Simulation summary

Compound & Symmetry & System & Theory & Remark & Result \\
\hline
AgCuAl4 & P4/mmm & - & HISS & - & electronic density of states near the Fermi level (within about 0.4 eV) 0.212 states/eV per atom; ω_max(Γ) of the simulation cell 323.3 cm^-1 \\
YInO3 & P63/mmc & - & PBEsol & - & electron effective mass 0.33 m₀ \\
Ag2GeF8 & C2/m & - & r²SCAN+rVV10 & - & hole effective mass along b 1.7 m₀; c-axis hole mass m_h,c 2.3 m₀ \\
Ba2Au3Pb5 (211) surface & Ibam & - & r²SCAN & perhaps lowered by a distortion & E_surf 0.47 J m⁻² \\
Sc6Fe2Pd & Immm & - & r²SCAN & - & net magnetic moment μ 0.00 μB per atom \\
Sb2S3 & C2/m & hole carriers & r²SCAN + SOC & The undoped crystal's own electrons and holes change the coefficient by 10 μV/K or more up to 10¹⁸ per cm³ at 900 K, and the second set's often at heavier doping and lower temperature too. Those values hang on the gap, and on giving electrons and holes the same relaxation time. r2SCAN usually makes a gap too narrow. HSE06 gives these bands a gap of 1.55 eV & absolute Seebeck coefficient S(T = 300 K) at doping level N = 1e+18 cm⁻³ 540 uV/K; absolute Seebeck coefficient S(T = 300 K) at doping level N = 1e+19 cm⁻³ 343 uV/K; absolute Seebeck coefficient S(T = 300 K) at doping level N = 1e+21 cm⁻³ 57 uV/K \\
Cu2MnGaS4 (001) surface & I-42m & a half-occupied layer of Cu termination above 2 S & r²SCAN & - & vacuum work function 5.86 eV \\
Cs4Pr6OsI13 & C2/m & - & r²SCAN+rVV10 & - & enthalpy of formation -1.55 eV atom⁻¹ \\